Cd1 Ti1 [#129], +2% (001) biaxial strain by rev-vdW-DF2 (remark: doubtful) => E_strain 5.679 meV per atom